DFT results

With r2SCAN meta-GGA, we obtain for Heusler CeCu2In a vibrational entropy S_vib at T = 50 K of 28.0 J/(mol K), a vibrational entropy S_vib at T = 100 K of 74.8 J/(mol K), a vibrational entropy S_vib at T = 200 K of 136.8 J/(mol K), a vibrational entropy S_vib at T = 298 K of 175.2 J/(mol K), a vibrational entropy S_vib at T = 600 K of 244.4 J/(mol K) and a vibrational entropy S_vib at T = 1000 K of 294.8 J/(mol K). Calculations on monoclinic Ge3F8 [P21/c, monoclinic] with r2SCAN+rVV10 yield a vibrational entropy S_vib at T = 50 K of 29 J/(mol K), a vibrational entropy S_vib at T = 100 K of 86 J/(mol K), a vibrational entropy S_vib at T = 200 K of 194 J/(mol K), a vibrational entropy S_vib at T = 298 K of 279 J/(mol K), a vibrational entropy S_vib at T = 600 K of 453 J/(mol K) and a vibrational entropy S_vib at T = 1000 K of 588 J/(mol K). Calculations on monoclinic Bi2Ti4O11 [C2/c, monoclinic] with r2SCAN meta-GGA yield a vibrational entropy S_vib at T = 50 K of 32 J/(mol K), a vibrational entropy S_vib at T = 100 K of 97 J/(mol K), a vibrational entropy S_vib at T = 200 K of 233 J/(mol K), a vibrational entropy S_vib at T = 298 K of 350 J/(mol K), a vibrational entropy S_vib at T = 600 K of 607 J/(mol K) and a vibrational entropy S_vib at T = 1000 K of 813 J/(mol K). Calculations on rhombohedral Ca3TeO6 [R-3, rhombohedral] with r2SCAN meta-GGA yield a vibrational entropy S_vib at T = 50 K of 12 J/(mol K), a vibrational entropy S_vib at T = 100 K of 48 J/(mol K), a vibrational entropy S_vib at T = 200 K of 130 J/(mol K), a vibrational entropy S_vib at T = 298 K of 200 J/(mol K), a vibrational entropy S_vib at T = 600 K of 351 J/(mol K) and a vibrational entropy S_vib at T = 1000 K of 473 J/(mol K).